{"compound": "Mg1 O6 Pb2 U1", "space_group": "No. 14", "method": "r²SCAN shifted to the HSE06 gap", "absorption threshold for vertical transitions at α = 1 μm⁻¹ [eV]": 3.00, "calculated E_onset − E_g [eV]": 0.24, "absorption threshold for vertical transitions at α = 10 μm⁻¹ [eV]": 4.24, "direct optical absorption coefficient α at λ = 589 nm [per μm]": 0.00, "theoretical maximum power conversion efficiency of a 0.5 μm thick solar cell from direct absorption [%]": 4.6}
{"compound": "Cu1 F2 Fe1 K1 O2", "space_group": "No. 129", "system": "couplings: orders-hse06, transition: Néel, kelvin: 300", "method": "HSE06 fit to orders, Monte Carlo", "remark": "classical, and 367 K with the quantum factor", "Néel temperature T_N from a fit to HSE06 energies of magnetic orderings [K]": 176}
{"compound": "Al1 Co1 Ru1", "space_group": "No. 63", "method": "MACE-MPA-0 (machine-learned potential)", "frequency of the lowest Γ-point optical mode (negative values denote imaginary frequencies) [cm⁻¹]": -56.98}
{"compound": "ordered TlGa0.5Al0.5S2", "space_group": "No. 82", "method": "r²SCAN+rVV10 shifted to the HSE06 gap", "refractive index in the long-wavelength limit": 2.51, "high-frequency dielectric constant ε_∞": 6.29, "index of refraction n for 589 nm light": 2.68, "Δn(λ → ∞)": 0.200, "birefringence at a wavelength of 589 nm": 0.233, "reciprocal dispersive power": 12}